Calculated properties

With r2SCAN meta-GGA, we obtain for Fe<sub>2</sub>Ac<sub>2</sub>Ge<sub>2</sub>C (C2/m) a 6d-projected local density of states at the Fermi level per eV per actinium atom of 0.10, a 5f-projected local density of states at the Fermi level per eV per actinium atom of 0.025, a 3d-projected local density of states at the Fermi level per eV per iron atom of 0.16, a 4s-projected local density of states at the Fermi level per eV per germanium atom of 0.006, a 4p-projected local density of states at the Fermi level per eV per germanium atom of 0.080 and a 2p-projected local density of states at the Fermi level per eV per carbon atom of 0.034.
With r2SCAN meta-GGA, we obtain for In<sub>5</sub>CuNiLa (Imm2) a 5d-projected local density of states at the Fermi level per eV per lanthanum atom of 0.63, a 4f-projected local density of states at the Fermi level per eV per lanthanum atom of 0.13, a 3d-projected local density of states at the Fermi level per eV per nickel atom of 0.42, a 3d-projected local density of states at the Fermi level per eV per copper atom of 0.089, a 5s-projected local density of states at the Fermi level per eV per indium atom of 0.062 and a 5p-projected local density of states at the Fermi level per eV per indium atom of 0.23.